Q: What does DFT-PBE give for Ti4C3N (R-3m, no. 166)?
A: The unit cell volume (hexagonal axes, 24 atoms) is 240.5 Å³ and the volume per atom is 10.02 Å³.

Q: What does r2SCAN+rVV10 give for Ta5As4 (I4/m)?
A: The unit cell volume is 329.6 Å³, the number of formula units Z is 2 and the volume per atom is 18.31 Å³.

Task: estimate the DFT-r2SCAN result for Mo2RuNi (Pmm2, no. 25).
Answer: unit cell volume 55.21 Å³, number of atoms in the cell 4 and volume per atom 13.80 Å³

Q: What does DFT-r2SCAN give for NaSrHfNbO6 (P42/mmc, no. 131)?
A: The unit cell volume is 262.3 Å³ and the number of formula units Z is 2.

Q: What does SevenNet-l3i5 (machine-learned potential) give for IrNi4 (Immm, no. 71)?
A: The unit cell volume (10 atoms) is 116.0 Å³.

Q: What does MACE-MPA-0 (machine-learned potential) give for Cu4P3S4 (P-1, no. 2)?
A: The unit cell volume (22 atoms) is 418.2 Å³.

Task: estimate the DFT-HSE06 result for ZnAlSbTe (Cm, no. 8).
Answer: unit cell volume 233.6 Å³, number of formula units Z 2 and volume per atom 29.19 Å³

Task: estimate the PET-MAD-S 1.6 (machine-learned potential) result for Pb2CdSnTe4 (I4/mmm).
Answer: unit cell volume 1047 Å³ and number of formula units Z 4